Computed values

Crystal & Space group & Case & Theory & Result \\
\hline
LaNiIn & P$\bar{6}$2m, No. 189 & - & r²SCAN & width of the photon-energy range with hyperbolic dispersion 0.00 eV; ⟨ε$_{2}$^inter⟩ (800–2500 nm) 31 \\
LaFe$_{2}$Ga & P6$_{3}$/mmc, No. 194 & spin polarization neglected & PBEsol & unit-cell parameter a 4.153 Å; lattice constant c 9.720 Å; theoretical density 7.327 g/cm3; average nearest-neighbor distance ⟨d$_{NN}$⟩ 2.439 Å \\